First-principles data

* Ca2Ga(CN2)2N (space group P3): r²SCAN magnetic moment per formula unit 0.00 μB
* Zr6PtBi2 (space group P-62m): r²SCAN total spin moment 0.00 μB per formula unit
* LiFeSe2 (space group P3m1): r2SCANh magnetic moment 0.00 μB/formula unit
* CrHfTaC3 (space group Imm2): optPBE-vdW (remark: another spin order may be lower) magnetic moment 1.98 μB per formula unit
* Ti2AlC MAX phase (space group P63/mmc): GGA-PBE magnetic moment 0.00 μB per formula unit
* Cr(BF4)F2 (space group P-1): r2SCAN+U net moment 0.00 μB/formula unit
* Co3NiCu3Ag (space group P-6m2): GGA-PBE (remark: another spin order may be lower) magnetic moment 5.31 μB per formula unit
* TiAgAu (space group I4mm): r²SCAN (remark: another spin order may be lower) net moment 0.67 μB/formula unit
* AgAlSnSe4 (space group I-4): r2SCAN+rVV10 magnetic moment 0.00 μB per formula unit
* TiMo2AlCo8 (space group P3m1): GGA-PBEsol (remark: another spin order may be lower) magnetic moment per formula unit 4.29 μB
* CsCuF3 (space group P4/mbm): r2SCAN+rVV10 net magnetic moment 0.00 μB/formula unit
* CuTa2Se4 (space group Pmc21): r²SCAN net magnetic moment 0.00 μB per formula unit
* Hf3Zn11 (space group Immm): r²SCAN magnetic moment per formula unit 0.00 μB
* CsHf2Sb2N (space group P4/mmm): r²SCAN magnetic moment per formula unit 0.00 μB
* FeCo3Ge (space group Cmcm): MS-B86bl total spin moment 7.22 μB/formula unit
* PdPtZn2 (space group I4/mmm): BEEF-vdW net magnetic moment 0.00 μB per formula unit